Simulation summary

Heusler FeCo2In in Fm-3m, cubic; r2SCAN+rVV10; unit cell volume: 207.6 Å³; number of atoms in the cell: 16; volume per atom: 12.98 Å³
ZnAl7 in R-3m, rhombohedral; PET-MAD-S 1.6 (machine-learned potential); unit cell volume (hexagonal axes): 377.6 Å³; number of atoms in the cell: 24
RuSn2 in I4/mcm, tetragonal; HSE06; unit cell volume: 231.1 Å³; number of formula units Z: 4
AgInS2 (silver indium sulfide) in Pna21, orthorhombic; PBEsol; unit cell volume (Z = 4): 381.8 Å³
NbRu2Cu in P4/mmm, tetragonal; MACE-MPA-0 (machine-learned potential) (remark: doubtful: it relaxed to a cell whose proportions differ from the given one's by over 8%); unit cell volume: 57.57 Å³; number of formula units Z: 1
SrAl3 in P63/mmc, hexagonal; r2SCAN; unit cell volume: 527.3 Å³; number of atoms in the cell: 24
zinc-blende HgSe in F-43m; LDA; unit cell volume (8 atoms): 225.2 Å³; volume per atom: 28.15 Å³
KLaHf2S6 in Cm, monoclinic; r2SCAN; unit cell volume: 601.6 Å³; number of formula units Z: 2; volume per atom: 30.08 Å³
Li2Cu2O3 in I41/amd, tetragonal; PBEsol; unit cell volume: 326.1 Å³; number of atoms in the cell: 28; volume per atom: 11.65 Å³
KReO4(CO2) in I-4, tetragonal; r2SCAN; unit cell volume (18 atoms): 447.7 Å³; volume per atom: 24.87 Å³
Hg2InSbTe2 in P3m1, trigonal; r2SCAN+rVV10; unit cell volume (6 atoms): 211.0 Å³
ordered ZnSe0.5Te0.5 in R3m, rhombohedral; PBEsol; unit cell volume (hexagonal axes): 301.8 Å³; number of atoms in the cell: 12; volume per atom: 25.15 Å³
NaLi2Si in F-43m; PBE; unit cell volume (Z = 4): 296.5 Å³
Ra2SrTeO6 in Fm-3m, cubic; r2SCAN; unit cell volume: 657.2 Å³; number of atoms in the cell: 40
CaCdBiF in P4/nmm; r2SCAN; unit cell volume (Z = 2): 182.2 Å³; volume per atom: 22.77 Å³
Hg3Ga3TeSe2I3 in P31m, trigonal; PET-MAD-S 1.6+D3(BJ) (machine-learned potential); unit cell volume (12 atoms): 365.6 Å³
CaCuGe2O6 in C2/c; r2SCAN; unit cell volume: 477.6 Å³; number of atoms in the cell: 40
Ta3ZrVN5 in P3m1, trigonal; r2SCAN; unit cell volume: 106.3 Å³; number of formula units Z: 1; volume per atom: 10.63 Å³
SnNCl in P3m1, trigonal; PET-OMAD-S+D3(BJ) (machine-learned potential); unit cell volume (Z = 1): 51.51 Å³
Pd5Ni7 in Cmmm, orthorhombic; r2SCAN; unit cell volume: 303.4 Å³; number of atoms in the cell: 24; volume per atom: 12.64 Å³
CaMg3AsSe2Cl in Immm, orthorhombic; PET-OMAD-S (machine-learned potential); unit cell volume (16 atoms): 347.9 Å³
In4SiO8 in C2/m; r2SCAN; unit cell volume (26 atoms): 338.4 Å³; volume per atom: 13.02 Å³
monoclinic hafnium oxide; PBEsol; unit cell volume (12 atoms): 135.4 Å³; volume per atom: 11.28 Å³
CdGa2 in I41/amd; vdW-DF-cx; unit cell volume: 245.8 Å³; number of atoms in the cell: 12; volume per atom: 20.48 Å³
Pb3Se2Te in P21/m; r2SCAN; unit cell volume (Z = 2): 374.1 Å³
GePN3 in P21, monoclinic; r2SCAN+rVV10; unit cell volume: 118.2 Å³; number of formula units Z: 2
Ca2Al4Se3S5 in P1, triclinic; PBEsol; unit cell volume: 314.1 Å³; number of formula units Z: 1; volume per atom: 22.44 Å³
In2O3 in P63/mmc; r2SCAN; unit cell volume (10 atoms): 134.2 Å³; volume per atom: 13.42 Å³
ordered Hf0.75Ti0.25P in P3m1, trigonal; rev-vdW-DF2; unit cell volume: 138.1 Å³; number of atoms in the cell: 8; volume per atom: 17.26 Å³
Cd3Sc2Ge3O12 garnet; r2SCAN; unit cell volume (160 atoms): 1941 Å³; volume per atom: 12.13 Å³
CuFeRh4O8 in F-43m, cubic; r2SCAN+U; unit cell volume (Z = 4): 618.2 Å³
RbLaS2 in R-3m, rhombohedral; PBEsol; unit cell volume (hexagonal axes): 357.2 Å³; number of atoms in the cell: 12